Crystal, Space group, Case, Method, Remark, ΔH_f [eV/atom]
Pd₂HfGe₂, I4/mmm, -, LDA, doubtful: it includes the strain energy of another functional's geometry, -0.47
ScW2B4, Immm, -, GGA-PBEsol, -, -0.70
K₄AuCl₃, Pm3̄m, -, AM05, -, -1.44
ZrTiNbSb, I4/mmm, -, SevenNet-l3i5 (machine-learned potential), -, -0.21
Hf5Te, C2/m, no spin, r²SCAN, -, -0.15
CoPdSb, P4/nmm, -, r²SCAN, -, -0.10
MgTi2Ir3, P4/mmm, -, r²SCAN, -, -0.86
Tl₂AcPuS₄, P2/m, -, r2SCAN+rVV10, -, -1.60
Cs₃Ce₂ThTe₆, C2/m, -, r2SCAN+rVV10, -, -1.59
Ge₂Sb₂Te₂Se₃, P3m1, -, vdW-DF3-opt2, -, -0.18
CsHg(NO₃)Cl₂, P6₃/mmc, -, r²SCAN, -, -0.98
AcAlO3, Pm-3m, -, r²SCAN, -, -3.60
TaV₂O₆N, Pa3̄, -, r²SCAN, -, -2.44
Ca₅P₂, C2/c, -, r2SCAN+rVV10, -, -0.89
La₃GeTe₂, C2/m, -, r2SCAN+rVV10, -, -1.66
RbK₂AcF₆, C2/m, -, r²SCAN, -, -3.48